{"compound": "KLi6BiO6", "space_group": "R-3m", "method": "DFT-r2SCAN", "shear modulus [GPa]": 47.4, "Young's modulus [GPa]": 121, "Poisson ratio": 0.27, "density [g/cm³]": 4.32, "hydrostatic bulk modulus [GPa]": 89.5, "universal anisotropy index": 0.87}